Si$_{2}$S$_{3}$O (space group C2) by r2SCAN => unit-cell parameter a 9.653 Å, unit-cell parameter b 5.669 Å, c 5.226 Å, density 2.260 g cm⁻³, mean nearest-neighbour (NN) spacing 1.880 Å, mean interatomic distance between sulfur and its 2 nearest neighbouring atoms 2.129 Å